Simulation summary

cubic MnFe in Pm-3m | MEAM (force field) | cell volume V (Z = 1) 24.03 Å³